Computed values

At the HSE06 hybrid DFT level, RhCu2Ba2F12 (P-1, #2) shows an electronic permittivity of 4.83, a refractive index of 2.20, a birefringence of 1.354, a reflectance below the gap of 0.140 and an electronic polarisability of 30.5 Å³ per formula unit.
According to HSE06 with spin–orbit coupling, Zn2Ba3As4 (C2/m, #12) has a undoped conductivity over relaxation time (300 K) of 4.7 ×10¹⁸ per Ω m s, a undoped conductivity over relaxation time (600 K) of 8.1 ×10¹⁸ per Ω m s and a undoped conductivity over relaxation time (900 K) of 11 ×10¹⁸ per Ω m s.
According to r²SCAN+rVV10 with HSE06 band edges, a Sn self-interstitial in ilmenite SnTiO3 (remark: further charges may be stable) has a zero phonon line (hole capture at charge +1) of 1.28 eV, a relaxation energy (hole capture at charge +1) of 0.70 eV, a mean phonon energy (hole capture at charge +1) of 65 meV, a lower bound on the Huang Rhys factor (hole capture at charge +1) of 10.9, a classical barrier to nonradiative capture (hole capture at charge +1) of 0.12 eV and an emission peak if radiative (hole capture at charge +1) of 0.57 eV.
According to HSE06 hybrid DFT, an Al-for-Mg substitution in Cu2Mg2Sr3As4 (P-3m1, #164) has a transition level above valence band (+1/0) of 0.96 eV and a transition level below conduction band (+1/0) of 0.04 eV.